Calculated properties

Formula  Symmetry  Case  Functional  Remark  Result
Cd₂As₃I  C2/c  -  HSE06 with spin–orbit coupling  -  intrinsic thermopower at 900 K -484 uV/K
scandium niobium oxide ScNb₂O₆  P2₁/c  -  r2SCAN  -  atomic volume 11.9 Å3/atom
Pd-Cu-Au compound Pd₃Cu₂Au₂  C2/m  -  r2SCAN  -  elastic constant C44 71.4 GPa; elastic constant C55 43.5 GPa; elastic constant C66 61.7 GPa; elastic constant C15 -17.6 GPa; elastic constant C25 -7.5 GPa; elastic constant C35 31.3 GPa
lithium niobium oxide Li₃NbO₄  P2/c  Nb-on-Li antisite defect, 2e Wyckoff site, (x, y, z) = (0, 0.09, 0.25)  DD-RSH-CAM  -  (+4/+3) defect level above the top of the valence band 4.14 eV; (+4/+3) defect level below the bottom of the conduction band 2.90 eV; (+3/+2) defect level above the top of the valence band 4.32 eV; (+3/+2) defect level below the bottom of the conduction band 2.73 eV; (+2/+1) defect level above the top of the valence band 4.64 eV; (+2/+1) defect level below the bottom of the conduction band 2.40 eV
BaPbBr4  P-1  -  r2SCAN+rVV10  -  maximum zone-centre phonon frequency ω_max of the modelled cell 141.7 cm⁻¹
YFeGe₂O₇  C2/m  -  HSE06  -  electronic dielectric constant 3.66; refr. index 1.91; birefringence Δn 0.058; electronic zero-frequency reflectivity R(0) 0.098; high-frequency polarizability α∞ 15.3 Å³ per formula unit
manganese vanadium oxide MnVO₄  Pc  -  r2SCAN+U shifted to the HSE06 gap  -  calculated offset of the absorption onset above the band gap 0.14 eV; threshold energy for direct absorption of 10 per micrometer 2.13 eV; α_direct at λ = 589 nm 6.2 per μm; ideal solar conversion efficiency of a 0.5 micron thick PV cell without phonon-assisted absorption 22.3 %
cubic thorium mononitride (100)/cubic lead sulfide (100) stack  -  -  r2SCAN+rVV10  -  shortest interfacial contact distance 2.85 Å
Zr-Bi compound Zr₅Bi  Cmmm  -  r2SCAN  -  elastic constant C11 116 GPa; elastic constant C12 66.3 GPa; elastic constant C13 105 GPa; elastic constant C22 149 GPa; elastic constant C23 62.4 GPa; elastic constant C33 115 GPa
Sc₃RuC₄/germanium(100)  -  -  r2SCAN with HSE06 band edges  this method failed its lab check  φBn 0.33 eV; φBp 0.32 eV
C₆H₅Cu₂N₅  P2₁/c  -  r2SCAN+rVV10 shifted to the HSE06 gap  -  long-wavelength index of refraction 1.97; electronic dielectric constant 3.88; refractive index at 589 nm 2.08; long-wavelength refractive-index anisotropy 0.330; birefringence at 589 nm 0.383; reciprocal dispersive power 9.5
thallium actinium oxide TlAcO₃  P2₁/m  -  HSE06  -  calculated Eg^dir 2.74 eV; calculated energy gap including spin-orbit interaction 2.39 eV; calculated min. direct gap (incl. SOC) 2.73 eV
Hf-Co-Sn compound HfCoSn  P6̄2m  -  r2SCAN  -  ρλ figure of merit along the worst transport axis 257 ×10⁻¹⁶ Ω m²
KMgNiAtO₆  P312  -  r2SCAN+U  -  effective mass of electrons 1.10 m0
TlIn2UCl8  P2/m  -  r2SCAN+rVV10  -  hole effective mass at 7° from the c axis 3.7 m0; effective mass of holes in the b direction 5.6 m0; m* of holes at 7° from the normal to (100) 20 m0
calcium rhodium gold germanide Ca₂RhAu₃Ge₄  P4̄m2  -  r2SCAN  -  interband contribution to ε2 at 3 eV 10; interband contribution to ε2 at 5 eV 7.0
sodium barium strontium phosphide Na₂BaSrP₂  P4̄m2  -  r2SCAN+D3(BJ)  -  lowest zone-centre optic mode frequency (negative when imaginary) 69.09 cm⁻¹; average electronic part of the relative permittivity 5.628; direction-averaged n(0) 2.372
glassy Si₇₇N₂₃ (2.655 g/cc)  -  -  r2SCAN with HSE06's shift  a learned potential made the glass; this method failed a lab check: refractive index  refractive index at 633 nm 3.638
TaNb4  C2/m  on the lattice of ZrNb4  GAM  -  D(E) averaged from about 0.2 eV below to about 0.2 eV above EF 1.536 states/eV per atom
Pb₂SnC₆N₃H₂₄I₇Br₂  P1  -  optB86b-vdW  -  ΔEf -0.35 eV/atom
Si2N2O  Cmc21  Au migration by the interstitial mechanism, orthorhombic, charge -1  HSE06  -  migration energy barrier along the [0 0 1] direction 0.57 eV
magnesium zirconium rhodium germanide Mg₂ZrRh₄Ge  P4/mmm  -  r2SCAN  -  interband contribution to ε2 at 0.5 eV 37; interband contribution to ε2 at 0.75 eV 31; interband contribution to ε2 at 1 eV 28; interband contribution to ε2 at 1.25 eV 24; interband contribution to ε2 at 1.5 eV 24; interband contribution to ε2 at 2 eV 24
α-Li₃BO₃  -  -  HSE06  -  electronic dielectric constant 2.49; refr. index 1.58; birefringence Δn 0.070; electronic zero-frequency reflectivity R(0) 0.050; high-frequency polarizability α∞ 4.76 Å³ per formula unit
w-AlN  -  N self-interstitial adjacent to a B dopant on an Al site  HSE06  the host may rearrange around B_Al–N_i(-3); B_Al–N_i(-3) may not be converged  complex binding energy ((B_Al-Nᵢ)[−3] formed from B_Al[0] + Nᵢ[−3], energy cost of separating the pair) 1.51 eV